Simulation summary

[r²SCAN] Y3Rh4Ge4 (Immm): energy above hull = 40 meV/atom, cohesive energy = 5.48 eV/atom, states at Fermi level = 0.48 per eV per atom, unenhanced Sommerfeld coefficient = 12.5 mJ/(mol K²), density = 8.15 g/cm³